DFT results

* fcc Fe in Fm-3m: DFT (r2SCAN) (remark: not the ground state; doubtful) unit cell volume 48.36 Å³, number of atoms in the cell 4
* Tb3TiBi5 in Imm2: r2SCAN+rVV10 unit cell volume 550.4 Å³, number of atoms in the cell 18
* ScSrSi4N7 in P6_3mc, #186: DFT (r2SCAN) unit cell volume 289.4 Å³, number of formula units Z 2
* Ru2NbTa in P4/mmm, #123: PET-OMat-S (machine-learned potential) unit cell volume 64.69 Å³, number of formula units Z 1
* InLaSb in P4/nmm, #129: r2SCAN+rVV10 unit cell volume 578.5 Å³, number of atoms in the cell 18
* AlGa3Zr4 in Pmm2, #25: hybrid DFT (HSE06) unit cell volume 155.2 Å³, number of formula units Z 1
* half-Heusler MnNiSb in F-43m: DFT (r2SCAN) unit cell volume (Z = 4) 204.7 Å³
* In3Ag2 in P-3m1, #164: DFT (r2SCAN) unit cell volume (Z = 1) 114.7 Å³
* Nb2C in P-3m1, #164: PET-MAD-S 1.6 (machine-learned potential) unit cell volume (Z = 1) 42.53 Å³
* BiMgK in P4/nmm, #129: r2SCAN+rVV10 unit cell volume (6 atoms) 197.9 Å³, volume per atom 32.99 Å³
* In4AgCo2Ti4 in P2/m, #10: BEEF-vdW unit cell volume (11 atoms) 199.9 Å³, volume per atom 18.18 Å³
* Ta2Ca4O9 in P6_3/m, #176: r2SCANh+SOC unit cell volume 414.1 Å³, number of atoms in the cell 30